First-principles data

Within PET-MAD-S 1.6+D3(BJ) (machine-learned potential), the beryllium mercury zinc telluride Be₂HgZn₂Te₅ (I-4m2) is found to have an elastic constant C44 of 34.84 GPa, a Poisson's ratio (Hill average) of 0.275, a longitudinal speed of sound in a polycrystal of 3.762 km/s, a transverse speed of sound in a polycrystal of 2.095 km/s and an elastic Debye temperature of 232.0 K.
the Rh-Cu compound Rh₃Cu₅ (I-4m2) was studied in PET-OMat-S (machine-learned potential), where its elastic constant C44 equals 90.09 GPa, its Poisson's ratio (Hill average) equals 0.350, its longitudinal speed of sound in a polycrystal equals 4.904 km/s, its transverse speed of sound in a polycrystal equals 2.357 km/s and its elastic Debye temperature equals 337.4 K.